Computed values

Formula & Space group & Case & Theory & Result \\
\hline
HfZrSnS6 & Cm & +2% (001) biaxial strain & r²SCAN+D3(BJ) & maximum first-shell Zr–neighbour separation r_max 2.676 Å; out-of-plane strain ε⊥ for the (001) orientation -1.227 % \\
ZrNi5 & Cmmm & under uniaxial strain of -0.8% in the [010] direction & r²SCAN & maximum first-shell Zr–neighbour separation r_max 2.626 Å; average transverse strain 0.322 % \\